DFT results

According to DFT-r2SCAN, O6 Sn2 Ta1 Ti1 [Pmm2] has a volume of the conventional unit cell (10 atoms) of 131.2 Å³.